Computed values

| crystal | symmetry | case | experiment | theory | remark | result |
|---|---|---|---|---|---|---|
| SrLuCuSe3 (001) | Cmcm, orthorhombic | top layer a half layer of SrCuSe, then Se | - | DFT (r2SCAN) | - | occupied surface-state energy referenced to the valence band top 0.41 eV; half the trace of the surface stress tensor (tensile positive) 0.0 N/m |
| indium arsenate (InAsO4) | Pnma, orthorhombic | calculated at 600 K | - | DFT (r2SCAN) | - | median free path of the heat carriers 17 nm; median vg of heat-carrying phonons 2.6 km s⁻¹; median lifetime of heat-carrying phonons 6.1 ps |
| HfNi8 (100) | I4/mmm, tetragonal | 7.6 Å thick | - | DFT (PBEsol) | - | N(E) within ~0.2 eV of EF 1.628 states/eV per atom; spin polarisation of the electronic states near the Fermi level -61.50 %; largest atomic spin magnetic moment 0.643 μB |
| CaVO2 | I41/amd, tetragonal | - | - | r²SCAN+U | - | enthalpy of formation -2.67 eV atom⁻¹ |
| amorphous ScYO3 on GaAs | - | - | - | dielectric-dependent PBE0 | a learned potential made the glass; this method failed its lab check | calculated dielectric film band gap (Eg) 5.879 eV |
| YBi2ScO6 | R3, rhombohedral | - | - | hybrid DFT (HSE06) | - | calculated smallest direct gap 4.39 eV; calculated SOC-corrected band gap 3.79 eV; calculated SOC-corrected minimum direct gap 3.88 eV |
| TaGe2 | P6222 | - | - | r²SCAN with the coupling to phonons | - | r2SCAN Sommerfeld coefficient 4.73 mJ/(mol K²) |
| Ba2Ti6O11N2 | Cm, monoclinic | - | - | r²SCANh | - | V/N 12.8 Å³ per atom |
| Mg8PbBi6 | R-3, rhombohedral | - | - | r²SCAN+rVV10 | - | electric field gradient Vzz at Pb 0.32 ×10²¹ V/m²; quadrupole asymmetry parameter for lead 0.00; electric field gradient Vzz at Bi -10.6 ×10²¹ V/m²; quadrupole asymmetry parameter for bismuth 0.78; unsigned quadrupole coupling constant (QCC) of Bi 108 MHz; highest Bi NQR frequency 17.1 MHz |
| MgZn2Se3 | I-4m2, tetragonal | -2% (001) biaxial strain | - | optPBE-vdW | - | V/N 24.5 Å³ per atom |
| CuY3N | Pm-3m, cubic | - | - | DFT-LDA | - | V/N 20.0 Å³ per atom |
| chalcopyrite copper indium sulfide | I-42d, tetragonal | - | Debye temperature = 273 K (roquesite, extrapolated to 0 K) | DFT (r2SCAN) | - | elastic constant C44 39.77 GPa; Hill-averaged Poisson ratio 0.334; aggregate compressional wave velocity VP 4.794 km s⁻¹; polycrystalline transverse sound velocity 2.395 km s⁻¹; Debye temperature from elastic constants 289.0 K |
| Sr2GaAlSe5 | Cmc21, orthorhombic | La_Sr, 4a site, fractional coordinates 0, 0.12, 0.38, growth limit where the defect forms most readily | - | r²SCAN+rVV10 with HSE06 band edges | - | formation energy with the Fermi level at midgap -0.14 eV |
| TiSn2 | Fddd, orthorhombic | - | - | DFT (PBEsol) | - | N(E) within ~0.2 eV of EF 0.433 states/eV per atom; Drude plasma energy ħω_p averaged over directions 4.005 eV; direction-averaged ρλ 17.71 10⁻¹⁶ Ω m² |
| Ni2CuB | C2/m | - | - | DFT (r2SCAN) | - | interband imaginary permittivity ε″ at 0.5 eV 58; interband imaginary permittivity ε″ at 0.75 eV 43; interband imaginary permittivity ε″ at 1 eV 38; interband imaginary permittivity ε″ at 1.25 eV 32; interband imaginary permittivity ε″ at 1.5 eV 29; interband imaginary permittivity ε″ at 2 eV 16 |
| TaMnRuGa | F-43m, cubic | - | - | r²SCAN with spin–orbit coupling | - | local orbital moment on Ru for spin quantisation along the c axis 0.007 μB |
| CuInZrS3 | P21/m, monoclinic | - | - | DFT (r2SCAN) | - | rms displacement of Zr along the a axis at 298 K 0.103 angstrom; r.m.s. amplitude of vibration of zirconium parallel to the b axis at 298 K 0.080 angstrom; Zr c-axis RMS displacement at 298 K 0.102 angstrom; rms displacement of S along the a axis at 298 K 0.104 angstrom; r.m.s. amplitude of vibration of sulfur parallel to the b axis at 298 K 0.092 angstrom; S c-axis RMS displacement at 298 K 0.103 angstrom |
| ZrSe2 on PtSTe | - | - | - | r²SCAN+rVV10 | unreliable, as it has next to no gap | binding energy Eb 15.05 meV/Å²; interlayer distance 3.603 angstrom; interface dipole Δ 0.276 eV |
| Sc2ZrAl5 | I4/mmm | - | - | DFT (r2SCAN) | - | site-resolved magnetic moment (Sc) 0.22 μB |
| silicon ditelluride (SiTe2) | I-43m, cubic | - | SiTe2 (phase not stated): density = 4.39 g/cm³ | DFT (r2SCAN) | - | crystallographic density Dx 3.63 g/cm³; formation energy with respect to competing phases 38 meV per atom; cohesive energy of the solid 3.14 eV atom⁻¹ |
| Nb2PtSe4S2 | C2/m, monoclinic | - | - | r²SCAN+rVV10 | - | Re(ε) at 633 nm 13; optical dielectric constant (imaginary part, 633 nm) 6.9 |
| Zr5Ru4Ir | P4/mmm, tetragonal | 193Ir Mössbauer parameters | - | DFT (r2SCAN) | - | Ir Mössbauer shift δ (w.r.t. Ir metal) 1.65 mm/s |
| Sr14Sn3As12 | R3, rhombohedral | - | - | the Bethe-Salpeter equation (on r²SCAN's bands, from G0W0's gap) | - | calculated excitation energy of the lowest bright exciton (using the G0W0 quasiparticle gap) 1.65 eV |
| Cs2NaAs | P63/mmc, hexagonal | - | - | hybrid DFT (HSE06) | - | calculated VBM–CBM gap 0.96 eV |